First-principles data

According to r²SCAN+U+rVV10, NpVI6 [P-31m] has a mean atoms-in-molecules (AIM) charge on Np of 1.85 e, a mean atoms-in-molecules (AIM) charge on V of 1.24 e and a mean atoms-in-molecules (AIM) charge on I of -0.51 e. At the DFT-r2SCAN level, Li8BaAg4 [I4/mmm] shows a mean atoms-in-molecules (AIM) charge on Li of 0.85 e, a mean atoms-in-molecules (AIM) charge on Ba of 1.05 e and a mean atoms-in-molecules (AIM) charge on Ag of -1.95 e. At the DFT-r2SCAN level, Y2Cu [Pnma] shows a mean atoms-in-molecules (AIM) charge on Y of 1.26 e and a mean atoms-in-molecules (AIM) charge on Cu of -2.52 e. According to DFT-r2SCAN, BaAgMnSe3 [P2_1/m] has a mean atoms-in-molecules (AIM) charge on Ag of 0.20 e, a mean atoms-in-molecules (AIM) charge on Ba of 1.44 e, a mean atoms-in-molecules (AIM) charge on Mn of 1.20 e and a mean atoms-in-molecules (AIM) charge on Se of -0.95 e. At the DFT-r2SCAN level, Sr2Ni3RhAs4 [P-4m2] shows a mean atoms-in-molecules (AIM) charge on Sr of 1.38 e, a mean atoms-in-molecules (AIM) charge on Ni of -0.06 e, a mean atoms-in-molecules (AIM) charge on Rh of -0.40 e and a mean atoms-in-molecules (AIM) charge on As of -0.55 e. According to DFT-r2SCAN, Mg2PtO4 [Imma] has a mean atoms-in-molecules (AIM) charge on Mg of 1.75 e, a mean atoms-in-molecules (AIM) charge on Pt of 1.56 e and a mean atoms-in-molecules (AIM) charge on O of -1.27 e. At the r²SCAN+rVV10 level, Ca3Se2S [P-3m1] shows a mean atoms-in-molecules (AIM) charge on Ca of 1.50 e, a mean atoms-in-molecules (AIM) charge on Se of -1.49 e and a mean atoms-in-molecules (AIM) charge on S of -1.53 e. At the DFT-r2SCAN level, Ce2PuN2Te2 [C2/m] shows a mean atoms-in-molecules (AIM) charge on Ce of 1.86 e, a mean atoms-in-molecules (AIM) charge on Pu of 1.70 e, a mean atoms-in-molecules (AIM) charge on N of -1.57 e and a mean atoms-in-molecules (AIM) charge on Te of -1.15 e. At the r²SCAN+rVV10 level, MgBr2 [P-3m1] shows a mean atoms-in-molecules (AIM) charge on Mg of 1.71 e and a mean atoms-in-molecules (AIM) charge on Br of -0.86 e. According to r²SCAN+rVV10, C16H14N2O5 [P-1] has a mean atoms-in-molecules (AIM) charge on C of 0.07 e, a mean atoms-in-molecules (AIM) charge on H of 0.11 e, a mean atoms-in-molecules (AIM) charge on O of -0.64 e and a mean atoms-in-molecules (AIM) charge on N of 0.33 e. According to DFT-r2SCAN, Sr8Ga2Al [C2/m] has a mean atoms-in-molecules (AIM) charge on Sr of 1.08 e, a mean atoms-in-molecules (AIM) charge on Ga of -2.84 e and a mean atoms-in-molecules (AIM) charge on Al of -2.97 e. At the DFT-r2SCAN level, Mn2C [Pnnm] shows a mean atoms-in-molecules (AIM) charge on Mn of 0.77 e and a mean atoms-in-molecules (AIM) charge on C of -1.55 e. At the DFT-r2SCAN level, TiNbMoZn [P4mm] shows a mean atoms-in-molecules (AIM) charge on Ti of 1.16 e, a mean atoms-in-molecules (AIM) charge on Nb of 0.56 e, a mean atoms-in-molecules (AIM) charge on Mo of -0.88 e and a mean atoms-in-molecules (AIM) charge on Zn of -0.84 e. According to DFT-r2SCAN, Ba2Pd6AsP [R-3m] has a mean atoms-in-molecules (AIM) charge on Ba of 1.33 e, a mean atoms-in-molecules (AIM) charge on Pd of -0.36 e, a mean atoms-in-molecules (AIM) charge on As of -0.31 e and a mean atoms-in-molecules (AIM) charge on P of -0.19 e. At the DFT-r2SCAN level, Sc10Ga3Ge3 [P-62m] shows a mean atoms-in-molecules (AIM) charge on Sc of 1.35 e, a mean atoms-in-molecules (AIM) charge on Ga of -2.26 e and a mean atoms-in-molecules (AIM) charge on Ge of -2.22 e. At the r²SCAN+rVV10 level, C8H7BrO2 [P21] shows a mean atoms-in-molecules (AIM) charge on C of 0.16 e, a mean atoms-in-molecules (AIM) charge on H of 0.17 e, a mean atoms-in-molecules (AIM) charge on O of -1.20 e and a mean atoms-in-molecules (AIM) charge on Br of -0.08 e. At the DFT-r2SCAN level, Tb2Ru2O7 [Fd-3m] shows a mean atoms-in-molecules (AIM) charge on Tb of 2.22 e, a mean atoms-in-molecules (AIM) charge on Ru of 1.90 e and a mean atoms-in-molecules (AIM) charge on O of -1.18 e. According to DFT-r2SCAN, NpIr2 [Fd-3m] has a mean atoms-in-molecules (AIM) charge on Np of 1.44 e and a mean atoms-in-molecules (AIM) charge on Ir of -0.72 e. At the r²SCAN+rVV10 level, Ba4SrLa3Te8 [R-3m] shows a mean atoms-in-molecules (AIM) charge on Ba of 1.31 e, a mean atoms-in-molecules (AIM) charge on Sr of 1.45 e, a mean atoms-in-molecules (AIM) charge on La of 1.62 e and a mean atoms-in-molecules (AIM) charge on Te of -1.44 e. At the DFT-r2SCAN level, Ba4InNb3O12 [Im-3m] shows a mean atoms-in-molecules (AIM) charge on Ba of 1.58 e, a mean atoms-in-molecules (AIM) charge on In of 1.98 e, a mean atoms-in-molecules (AIM) charge on Nb of 2.59 e and a mean atoms-in-molecules (AIM) charge on O of -1.34 e. At the DFT-r2SCAN level, PbTe5O11 [C2/c] shows a mean atoms-in-molecules (AIM) charge on Pb of 1.50 e, a mean atoms-in-molecules (AIM) charge on Te of 2.40 e and a mean atoms-in-molecules (AIM) charge on O of -1.23 e. At the r²SCAN+rVV10 level, Cs3RbAu2As2 [Pm] shows a mean atoms-in-molecules (AIM) charge on Cs of 0.71 e, a mean atoms-in-molecules (AIM) charge on Rb of 0.75 e, a mean atoms-in-molecules (AIM) charge on Au of -0.55 e and a mean atoms-in-molecules (AIM) charge on As of -0.89 e. According to r²SCAN+rVV10, Sc2SnTe4 [C2/m] has a mean atoms-in-molecules (AIM) charge on Sc of 1.69 e, a mean atoms-in-molecules (AIM) charge on Sn of 0.78 e and a mean atoms-in-molecules (AIM) charge on Te of -1.04 e. At the r²SCAN+rVV10 level, C14H10ClN3O4 [P-1] shows a mean atoms-in-molecules (AIM) charge on C of 0.30 e, a mean atoms-in-molecules (AIM) charge on H of 0.18 e, a mean atoms-in-molecules (AIM) charge on O of -0.86 e, a mean atoms-in-molecules (AIM) charge on N of -0.77 e and a mean atoms-in-molecules (AIM) charge on Cl of -0.24 e.